Q: What does r2SCAN give for rhombohedral Y₂ScAlO₆ [R3̄]?
A: The unit cell volume (hexagonal axes) is 339.4 Å³ and the number of atoms in the cell is 30.

Q: What does PBEsol give for β-strontium cyanamide?
A: The unit-cell volume (hexagonal axes, 12 atoms) is 203.2 Å³ and the volume per atom is 16.93 Å³.

Task: estimate the MACE-MPA-0 (machine-learned potential) result for PtNiCu2Al6 [P3m1].
Answer: volume of the unit cell (Z = 1) 148.6 Å³

Task: estimate the r2SCAN result for tetragonal SrMg₂Cu₂ [I4/mmm].
Answer: volume of the conventional unit cell 220.4 Å³, number of formula units Z 2 and volume per atom 22.04 Å³

Task: estimate the r2SCAN result for rhombohedral Sn₂PbSi [R3m].
Answer: unit-cell volume (hexagonal axes, Z = 6) 782.3 Å³

Task: estimate the r²SCAN+rVV10 result for trigonal CsB₂C₄N [P3].
Answer: unit-cell volume 471.0 Å³ and number of formula units Z 4

Task: estimate the PBEsol result for monoclinic Sr₆Te₄SSe [C2/m].
Answer: cell volume V (24 atoms) 801.7 Å³ and volume per atom 33.40 Å³

Task: estimate the r²SCAN+rVV10 result for trigonal Ge₂HgS₂Te [P3̄m1].
Answer: unit-cell volume (6 atoms) 132.5 Å³

Task: estimate the PET-MAD-S 1.6 (machine-learned potential) result for rhombohedral CsNa₂RhCl₆ [R3̄].
Answer: conventional cell volume (hexagonal axes, 30 atoms) 921.6 Å³ and volume per atom 30.72 Å³

Q: What does r²SCAN+rVV10 give for cubic barium titanate [Pm3̄m]?
A: The volume of the conventional unit cell (5 atoms) is 63.15 Å³.

Q: What does r²SCAN+rVV10 give for monoclinic PtTaNbTe₆ [Cm]?
A: The unit cell volume (Z = 2) is 493.0 Å³.

Q: What does r2SCAN give for W2CO [Cc]?
A: The unit cell volume (32 atoms) is 338.9 Å³ and the volume per atom is 10.59 Å³.